Calculated properties

1. Mg2PdO4 (Cmmm): r²SCAN+rVV10 cell volume (Z = 2) 149.4 Å³
2. Y<sub>2</sub>Rh<sub>5</sub>ZnGe<sub>2</sub> (P4/mbm, tetragonal): r2SCAN unit cell volume (Z = 2) 330.0 Å³, volume per atom 16.50 Å³
3. Ru<sub>3</sub>Co<sub>2</sub>Al<sub>5</sub> (P2/m, monoclinic): MACE-MPA-0 (machine-learned potential) volume of the unit cell (Z = 1) 128.9 Å³, volume per atom 12.89 Å³
4. cobaltous sulfate (Cmcm, orthorhombic): r²SCAN+U cell volume V 268.3 Å³, number of atoms in the cell 24
5. C<sub>10</sub>H<sub>10</sub>Br<sub>2</sub>N<sub>2</sub> (P-1, triclinic): r²SCAN+D3(BJ) volume of the unit cell 278.0 Å³, number of formula units Z 1
6. Ti2TcIr (Fm-3m): r2SCAN conventional cell volume (Z = 4) 235.0 Å³
7. Si<sub>2</sub>CGe (P-4m2, tetragonal): SG4 volume of the conventional unit cell 118.6 Å³, number of formula units Z 2
8. Ba2ZnSeO6 (Fm-3m): mBEEF cell volume V 517.1 Å³, number of formula units Z 4